{"compound": "Y5N", "space_group": "R-3m", "method": "r2SCAN", "energy above hull [meV/atom]": 69, "cohesive energy [eV/atom]": 4.82, "states at Fermi level [per eV per atom]": 0.70, "unenhanced Sommerfeld coefficient [mJ/(mol K²)]": 9.90, "density [g/cm³]": 4.67}
{"compound": "ZrNiCuAl", "space_group": "P63mc", "method": "r2SCAN", "energy above hull [meV/atom]": 8, "cohesive energy [eV/atom]": 4.98, "states at Fermi level [per eV per atom]": 0.52, "unenhanced Sommerfeld coefficient [mJ/(mol K²)]": 4.88, "density [g/cm³]": 6.71}
{"compound": "Cd2 Li1 Pd1", "space_group": "Fm-3m", "method": "r2SCAN", "energy above hull [meV/atom]": 0.0, "cohesive energy [eV/atom]": 2.37, "states at Fermi level [per eV per atom]": 0.32, "unenhanced Sommerfeld coefficient [mJ/(mol K²)]": 3.00, "density [g/cm³]": 8.24}
{"compound": "Ca5Rh12Ga7", "space_group": "R-3m", "method": "r2SCAN", "energy above hull [meV/atom]": 0.0, "cohesive energy [eV/atom]": 4.68, "states at Fermi level [per eV per atom]": 0.55, "unenhanced Sommerfeld coefficient [mJ/(mol K²)]": 31.2, "density [g/cm³]": 7.74}
{"compound": "Al1 Hf1 Mn1 Ru1", "space_group": "F-43m", "method": "r2SCAN", "energy above hull [meV/atom]": 69, "cohesive energy [eV/atom]": 5.40, "states at Fermi level [per eV per atom]": 0.53, "unenhanced Sommerfeld coefficient [mJ/(mol K²)]": 4.96, "density [g/cm³]": 9.58, "formation energy with spin-orbit coupling [eV/atom]": -0.529}
{"compound": "As2 Mg1 Ni3", "space_group": "C2/m", "method": "r2SCAN", "energy above hull [meV/atom]": 12, "cohesive energy [eV/atom]": 3.94, "states at Fermi level [per eV per atom]": 0.45, "unenhanced Sommerfeld coefficient [mJ/(mol K²)]": 6.36, "density [g/cm³]": 6.96}
{"compound": "Ge4 Ir3 La2 Ni1", "space_group": "P-4m2", "method": "r2SCAN", "energy above hull [meV/atom]": 52, "cohesive energy [eV/atom]": 5.73, "states at Fermi level [per eV per atom]": 0.52, "unenhanced Sommerfeld coefficient [mJ/(mol K²)]": 12.4, "density [g/cm³]": 10.79, "formation energy with spin-orbit coupling [eV/atom]": -0.789}
{"compound": "Pd2 Pt1 Se4", "space_group": "Imma", "method": "r2SCAN", "energy above hull [meV/atom]": 56, "cohesive energy [eV/atom]": 3.79, "states at Fermi level [per eV per atom]": 0.35, "unenhanced Sommerfeld coefficient [mJ/(mol K²)]": 5.74, "density [g/cm³]": 8.18, "formation energy with spin-orbit coupling [eV/atom]": -0.358}
{"compound": "Au7Zn2Ga2", "space_group": "C2/m", "method": "r2SCAN", "energy above hull [meV/atom]": 73, "cohesive energy [eV/atom]": 3.07, "states at Fermi level [per eV per atom]": 0.28, "unenhanced Sommerfeld coefficient [mJ/(mol K²)]": 7.4, "density [g/cm³]": 13.95, "formation energy with spin-orbit coupling [eV/atom]": -0.115}
{"compound": "Au1 C2 Nb4 S1", "space_group": "P-6m2", "method": "r2SCAN", "energy above hull [meV/atom]": 0.0, "cohesive energy [eV/atom]": 6.64, "states at Fermi level [per eV per atom]": 0.37, "unenhanced Sommerfeld coefficient [mJ/(mol K²)]": 6.96, "density [g/cm³]": 9.02, "formation energy with spin-orbit coupling [eV/atom]": -0.724}
{"compound": "Ba2 Pd2 Zn3", "space_group": "C2/m", "method": "r2SCAN", "energy above hull [meV/atom]": 20, "cohesive energy [eV/atom]": 2.87, "states at Fermi level [per eV per atom]": 0.46, "unenhanced Sommerfeld coefficient [mJ/(mol K²)]": 7.56, "density [g/cm³]": 6.87}
{"compound": "Ga2 In2 Ir1 Sr1", "space_group": "Pmma", "method": "r2SCAN", "energy above hull [meV/atom]": 8, "cohesive energy [eV/atom]": 3.78, "states at Fermi level [per eV per atom]": 0.23, "unenhanced Sommerfeld coefficient [mJ/(mol K²)]": 3.24, "density [g/cm³]": 8.29, "formation energy with spin-orbit coupling [eV/atom]": -0.548}
{"compound": "Ba4 I4 S1", "space_group": "C2/m", "method": "r2SCAN+rVV10", "energy above hull [meV/atom]": 32, "cohesive energy [eV/atom]": 3.90, "states at Fermi level [per eV per atom]": 0.52, "unenhanced Sommerfeld coefficient [mJ/(mol K²)]": 11.07, "density [g/cm³]": 4.81, "formation energy with spin-orbit coupling [eV/atom]": -1.915}
{"compound": "ScHf2Ni9", "space_group": "P4/mmm", "method": "r2SCAN", "energy above hull [meV/atom]": 16, "cohesive energy [eV/atom]": 5.34, "states at Fermi level [per eV per atom]": 0.38, "unenhanced Sommerfeld coefficient [mJ/(mol K²)]": 10.8, "density [g/cm³]": 10.3, "formation energy with spin-orbit coupling [eV/atom]": -0.455}
{"compound": "Ag7Al3", "space_group": "Pmm2", "method": "r2SCAN", "energy above hull [meV/atom]": 53, "cohesive energy [eV/atom]": 3.09, "states at Fermi level [per eV per atom]": 0.30, "unenhanced Sommerfeld coefficient [mJ/(mol K²)]": 7.1, "density [g/cm³]": 8.27}
{"compound": "Cu1 Pd8 Sr3", "space_group": "R3m", "method": "r2SCAN", "energy above hull [meV/atom]": 83, "cohesive energy [eV/atom]": 3.96, "states at Fermi level [per eV per atom]": 0.51, "unenhanced Sommerfeld coefficient [mJ/(mol K²)]": 14.5, "density [g/cm³]": 8.44}
{"compound": "Ca1 Mg5", "space_group": "F-43m", "method": "r2SCAN", "energy above hull [meV/atom]": 43, "cohesive energy [eV/atom]": 1.80, "states at Fermi level [per eV per atom]": 0.41, "unenhanced Sommerfeld coefficient [mJ/(mol K²)]": 5.82, "density [g/cm³]": 1.74}
{"compound": "Nb11 W5", "space_group": "Pm-3m", "method": "r2SCAN", "energy above hull [meV/atom]": 18, "cohesive energy [eV/atom]": 6.93, "states at Fermi level [per eV per atom]": 1.00, "unenhanced Sommerfeld coefficient [mJ/(mol K²)]": 37.6, "density [g/cm³]": 11.7, "formation energy with spin-orbit coupling [eV/atom]": -0.009}
{"compound": "Ba2 P1 Pd5", "space_group": "I4mm", "method": "r2SCAN", "energy above hull [meV/atom]": 59, "cohesive energy [eV/atom]": 4.20, "states at Fermi level [per eV per atom]": 0.23, "unenhanced Sommerfeld coefficient [mJ/(mol K²)]": 4.40, "density [g/cm³]": 7.73}
{"compound": "Ba2Au4Zn3Al", "space_group": "P-4m2", "method": "r2SCAN", "energy above hull [meV/atom]": 28, "cohesive energy [eV/atom]": 3.14, "states at Fermi level [per eV per atom]": 0.44, "unenhanced Sommerfeld coefficient [mJ/(mol K²)]": 10.5, "density [g/cm³]": 9.41, "formation energy with spin-orbit coupling [eV/atom]": -0.575}
{"compound": "Ba4 Ca3 Sr4", "space_group": "C2/m", "method": "r2SCAN", "energy above hull [meV/atom]": 16, "cohesive energy [eV/atom]": 1.96, "states at Fermi level [per eV per atom]": 0.70, "unenhanced Sommerfeld coefficient [mJ/(mol K²)]": 18.0, "density [g/cm³]": 2.74}
{"compound": "KBaAg2Te4", "space_group": "I4mm", "method": "r2SCAN+rVV10", "energy above hull [meV/atom]": 0.0, "cohesive energy [eV/atom]": 3.30, "states at Fermi level [per eV per atom]": 0.24, "unenhanced Sommerfeld coefficient [mJ/(mol K²)]": 4.48, "density [g/cm³]": 6.11, "formation energy with spin-orbit coupling [eV/atom]": -0.862}
{"compound": "Ge2 Ta1 Zr2", "space_group": "P4/mbm", "method": "r2SCAN", "energy above hull [meV/atom]": 19, "cohesive energy [eV/atom]": 6.21, "states at Fermi level [per eV per atom]": 0.35, "unenhanced Sommerfeld coefficient [mJ/(mol K²)]": 4.20, "density [g/cm³]": 9.20, "formation energy with spin-orbit coupling [eV/atom]": -0.789}
{"compound": "Sc3Ga", "space_group": "Immm", "method": "r2SCAN", "energy above hull [meV/atom]": 50, "cohesive energy [eV/atom]": 4.09, "states at Fermi level [per eV per atom]": 0.86, "unenhanced Sommerfeld coefficient [mJ/(mol K²)]": 8.08, "density [g/cm³]": 3.93}